Task: estimate the DFT (LDA) result for C6H5IN2 in P-1, no. 2.
Answer: unit cell volume 349.3 Å³ and number of formula units Z 2